| compound | space group | system | functional | substitution energy E_sub [eV] |
|---|---|---|---|---|
| Sn₂OF₅ | C2/m | Se incorporated on the O sublattice, site fraction 1/4 | r2SCAN meta-GGA | 3.71 |